{"formula": "W6PCl17", "sg": "C2", "case": "at 300 K", "xc": "r2SCAN+U+rVV10", "50% thermal conductivity accumulation frequency [cm-1]": 20, "90% thermal conductivity accumulation frequency [cm-1]": 47}
{"formula": "SnAgTeO6", "sg": "C2/c, #15", "case": "at 300 K", "xc": "r²SCAN", "50% thermal conductivity accumulation frequency [cm-1]": 58, "90% thermal conductivity accumulation frequency [cm-1]": 152}
{"formula": "CuAg2AsS4", "sg": "I-4, #82", "case": "at 300 K", "xc": "r²SCAN", "50% thermal conductivity accumulation frequency [cm-1]": 35, "90% thermal conductivity accumulation frequency [cm-1]": 130}
{"formula": "AuCe2P2O", "sg": "P-1, #2", "case": "at 300 K", "xc": "r²SCAN", "50% thermal conductivity accumulation frequency [cm-1]": 35, "90% thermal conductivity accumulation frequency [cm-1]": 100}
{"formula": "CaFeGaO4", "sg": "Cmcm", "case": "at 600 K", "xc": "r2SCAN+U", "50% thermal conductivity accumulation frequency [cm-1]": 89, "90% thermal conductivity accumulation frequency [cm-1]": 236}
{"formula": "VGaO4", "sg": "Cmcm, #63", "case": "at 600 K", "xc": "r²SCAN", "50% thermal conductivity accumulation frequency [cm-1]": 79, "90% thermal conductivity accumulation frequency [cm-1]": 271}
{"formula": "ordered CdTe0.25S0.75", "sg": "R3m, #160", "case": "at 300 K", "xc": "r2SCAN+rVV10", "50% thermal conductivity accumulation frequency [cm-1]": 36, "90% thermal conductivity accumulation frequency [cm-1]": 91}
{"formula": "Mg2NiO3", "sg": "Immm", "case": "at 600 K", "xc": "r2SCAN+U", "50% thermal conductivity accumulation frequency [cm-1]": 99, "90% thermal conductivity accumulation frequency [cm-1]": 338}
{"formula": "HoSeF", "sg": "Pnma, #62", "case": "at 300 K", "xc": "r²SCAN", "50% thermal conductivity accumulation frequency [cm-1]": 47, "90% thermal conductivity accumulation frequency [cm-1]": 125}
{"formula": "GaIrRuZr", "sg": "F-43m, #216", "case": "at 300 K", "xc": "r²SCAN", "50% thermal conductivity accumulation frequency [cm-1]": 85, "90% thermal conductivity accumulation frequency [cm-1]": 167}
{"formula": "ordered In0.25Ga0.75Se", "sg": "P6_3mc, #186", "case": "at 300 K", "xc": "r2SCAN+rVV10", "50% thermal conductivity accumulation frequency [cm-1]": 53, "90% thermal conductivity accumulation frequency [cm-1]": 94}
{"formula": "NbGd3O7", "sg": "P-1, #2", "case": "at 300 K", "xc": "r²SCAN", "50% thermal conductivity accumulation frequency [cm-1]": 48, "90% thermal conductivity accumulation frequency [cm-1]": 244}